DFT results

At the r2SCAN level, Hf₂In₃Zr₃ (Immm) shows a R at λ = 450 nm of 49 %, a R at λ = 550 nm of 52 %, a R at λ = 633 nm of 55 % and a R at λ = 650 nm of 55 %.
At the r2SCAN level, Ca₂InMg (Cmcm) shows a R at λ = 450 nm of 60 %, a R at λ = 550 nm of 66 %, a R at λ = 633 nm of 68 % and a R at λ = 650 nm of 68 %.
At the r2SCAN level, RuB (ruthenium monoboride) (Immm) shows a R at λ = 450 nm of 39 %, a R at λ = 550 nm of 37 %, a R at λ = 633 nm of 41 % and a R at λ = 650 nm of 42 %.
At the r2SCAN level, Nb2V5W4 (P-1) shows a R at λ = 450 nm of 55 %, a R at λ = 550 nm of 57 %, a R at λ = 633 nm of 58 % and a R at λ = 650 nm of 59 %.
At the r2SCAN level, Pd₂Zn₉Zr₃ (Immm) shows a R at λ = 450 nm of 46 %, a R at λ = 550 nm of 54 %, a R at λ = 633 nm of 58 % and a R at λ = 650 nm of 59 %.
According to r2SCAN, Sc4PtCu2Ag (R-3m) has a R at λ = 450 nm of 27 %, a R at λ = 550 nm of 39 %, a R at λ = 633 nm of 54 % and a R at λ = 650 nm of 56 %.
At the r2SCAN level, AlGe₂YZn (P3m1) shows a R at λ = 450 nm of 52 %, a R at λ = 550 nm of 43 %, a R at λ = 633 nm of 45 % and a R at λ = 650 nm of 46 %.
At the r2SCAN level, Pd₄Si₄Y₃ (Immm) shows a R at λ = 450 nm of 30 %, a R at λ = 550 nm of 48 %, a R at λ = 633 nm of 54 % and a R at λ = 650 nm of 55 %.
According to r2SCAN, Ga₈In₃Sr₃ (Immm) has a R at λ = 450 nm of 65 %, a R at λ = 550 nm of 63 %, a R at λ = 633 nm of 63 % and a R at λ = 650 nm of 63 %.
According to r2SCAN, IrSe₄Y₅ (I4/mmm) has a R at λ = 450 nm of 31 %, a R at λ = 550 nm of 21 %, a R at λ = 633 nm of 28 % and a R at λ = 650 nm of 28 %.
At the r2SCAN+rVV10 level, H₂Se₂Ti (C2/m) shows a R at λ = 450 nm of 23 %, a R at λ = 550 nm of 22 %, a R at λ = 633 nm of 39 % and a R at λ = 650 nm of 42 %.
According to r2SCAN, CN₃O₃Sc₈ (R3̄m) has a R at λ = 450 nm of 16 %, a R at λ = 550 nm of 27 %, a R at λ = 633 nm of 27 % and a R at λ = 650 nm of 28 %.